Computed values

Li3SnTe [P4/nmm] (wavelength: 555, thickness: 200) was studied in PBEsol, for the best-conducting or the mean polarisation, where its photon energy at which the imaginary part of the interband dielectric function reaches 1 (highest-conductivity polarization or polarization average) equals 0.64 eV.